crystal & space group & functional & result \\
\hline
Ru$_5$NbHf$_4$ & P4/mmm, no. 123 & r2SCAN meta-GGA & mean Hf Bader volume 12.7 Å3; mean Nb Bader volume 13.7 Å3; mean Ru Bader volume 20.3 Å3 \\
InHg$_3$Ba$_4$ & I4/mmm, no. 139 & r2SCAN meta-GGA & mean Ba Bader volume 30.9 Å3; mean Hg Bader volume 41.9 Å3; mean In Bader volume 45.8 Å3 \\
Ca2FePt3Si4 & P-4m2 & r2SCAN meta-GGA & mean Ca Bader volume 12.8 Å3; mean Fe Bader volume 13.9 Å3; mean Pt Bader volume 25.8 Å3; mean Si Bader volume 13.5 Å3 \\
MoWO$_6$ & P2$_1$/c, no. 14 & r2SCAN meta-GGA & mean W Bader volume 8.6 Å3; mean Mo Bader volume 8.4 Å3; mean O Bader volume 14.1 Å3 \\
Ta$_3$CSe$_3$ & R-3, no. 148 & r2SCAN+rVV10 & mean Ta Bader volume 14.0 Å3; mean C Bader volume 12.1 Å3; mean Se Bader volume 24.9 Å3 \\
Ni$_4$La$_{11}$Ge$_6$ & C2/m, no. 12 & r2SCAN meta-GGA & mean La Bader volume 25.7 Å3; mean Ni Bader volume 18.6 Å3; mean Ge Bader volume 32.9 Å3 \\
Ti$_3$Se$_2$ & I4/mmm, no. 139 & r2SCAN+rVV10 & mean Ti Bader volume 13.6 Å3; mean Se Bader volume 26.1 Å3 \\
SnAuAg$_4$ & Amm2, no. 38 & r2SCAN meta-GGA & mean Ag Bader volume 17.5 Å3; mean Au Bader volume 20.2 Å3; mean Sn Bader volume 20.6 Å3 \\
SnAl$_2$Pt$_7$ & I4/mmm, no. 139 & r2SCAN meta-GGA & mean Pt Bader volume 20.0 Å3; mean Al Bader volume 4.2 Å3; mean Sn Bader volume 13.7 Å3 \\
InZn$_2$Au$_2$Ca & P-3m1, no. 164 & r2SCAN meta-GGA & mean Ca Bader volume 14.0 Å3; mean Au Bader volume 27.4 Å3; mean Zn Bader volume 16.3 Å3; mean In Bader volume 18.8 Å3 \\
CsSrGaSe3 & Cmcm & r2SCAN+rVV10 & mean Cs Bader volume 39.5 Å3; mean Sr Bader volume 19.0 Å3; mean Ga Bader volume 15.3 Å3; mean Se Bader volume 41.4 Å3 \\
TcBa$_2$KO$_6$ & P2$_1$/c, no. 14 & r2SCAN meta-GGA & mean K Bader volume 16.7 Å3; mean Ba Bader volume 24.3 Å3; mean Tc Bader volume 8.3 Å3; mean O Bader volume 14.7 Å3 \\
Ni$_4$Ca$_2$GeSi & P-3m1, no. 164 & r2SCAN meta-GGA & mean Ca Bader volume 14.4 Å3; mean Ni Bader volume 16.9 Å3; mean Ge Bader volume 20.6 Å3; mean Si Bader volume 19.6 Å3 \\
C$_4$H$_4$BaO$_6$ & P2$_1$/c, no. 14 & r2SCAN+rVV10 & mean Ba Bader volume 23.5 Å3; mean H Bader volume 3.6 Å3; mean C Bader volume 5.3 Å3; mean O Bader volume 15.0 Å3 \\
MgPd2In & Fm-3m & r2SCAN meta-GGA & mean Mg Bader volume 5.6 Å3; mean Pd Bader volume 21.7 Å3; mean In Bader volume 17.3 Å3 \\
TlLiFr$_2$F$_6$ & Fm-3m, no. 225 & r2SCAN meta-GGA & mean Fr Bader volume 33.5 Å3; mean Li Bader volume 3.9 Å3; mean Tl Bader volume 14.7 Å3; mean F Bader volume 15.3 Å3 \\